G₀W₀@r2SCAN run on Na4CdP2 (Cc), start: r²SCAN, carriers: electrons finished: electron mass by G0W0, in the lightest direction = 0.13 mₑ, electron mass by G0W0, in the heaviest direction = 0.14 mₑ, assured density-of-states mass of the electrons by G0W0 = 0.13 mₑ, complexity factor of the electrons by G0W0 = 0.9, assured complexity factor of the electrons by G0W0 = 0.9